Computed values

* ScAuAl₂ (#63): DFT-r2SCAN CIE L* 80, CIELAB a* -2, CIE 1976 b* coordinate 4, C* (CIELAB color) 5
* TiMoP2 (Imm2): DFT-r2SCAN CIE L* 78, CIELAB a* -2, CIE 1976 b* coordinate 5, C* (CIELAB color) 6
* ordered Hf₂.₅Zr₀.₅N₂ (#12): DFT-r2SCAN CIE L* 79, CIELAB a* 1, CIE 1976 b* coordinate 3, C* (CIELAB color) 3
* VFeAl (I4mm): DFT-r2SCAN CIE L* 76, CIELAB a* 1, CIE 1976 b* coordinate -1, C* (CIELAB color) 2
* Sr₃Au₂In₉ (#71): DFT-r2SCAN CIE L* 84, CIELAB a* 1, CIE 1976 b* coordinate 0.00, C* (CIELAB color) 1
* Rb₂NaMnBr₆ (#225): r²SCAN+U+rVV10 CIE L* 32, CIELAB a* -4, CIE 1976 b* coordinate -12, C* (CIELAB color) 12
* HfVSb (I4/mmm): DFT-r2SCAN CIE L* 76, CIELAB a* -1, CIE 1976 b* coordinate 2, C* (CIELAB color) 2
* Ba₄GaAs₄ (#137): r²SCAN+rVV10 CIE L* 60, CIELAB a* -2, CIE 1976 b* coordinate 1, C* (CIELAB color) 3
* NbPd₉Sb₂ (#123): DFT-r2SCAN CIE L* 82, CIELAB a* 0.00, CIE 1976 b* coordinate 4, C* (CIELAB color) 4
* MnAuZn (#189): DFT-r2SCAN CIE L* 84, CIELAB a* 1, CIE 1976 b* coordinate 8, C* (CIELAB color) 8
* Hf₂Pd₉Te (#123): DFT-r2SCAN CIE L* 79, CIELAB a* -3, CIE 1976 b* coordinate -3, C* (CIELAB color) 4
* Ta₉NbSeS₃ (#99): r²SCAN+rVV10 CIE L* 78, CIELAB a* 0.00, CIE 1976 b* coordinate 8, C* (CIELAB color) 8
* TaRh₄In₃ (#123): DFT-r2SCAN CIE L* 77, CIELAB a* 0.00, CIE 1976 b* coordinate 4, C* (CIELAB color) 4
* ScPd₆Sn (#123): DFT-r2SCAN CIE L* 81, CIELAB a* 1, CIE 1976 b* coordinate -3, C* (CIELAB color) 4
* Sr₂Pd₃In (#166): DFT-r2SCAN CIE L* 79, CIELAB a* 7, CIE 1976 b* coordinate 6, C* (CIELAB color) 9
* La₈MgGa₂ (#71): DFT-r2SCAN CIE L* 86, CIELAB a* -1, CIE 1976 b* coordinate 2, C* (CIELAB color) 2